formula, space group, method, resistivity times mean free path along worst axis [×10⁻¹⁶ Ω m²]
Sc3Ni6P5, Pmmn, DFT-r2SCAN, 30.1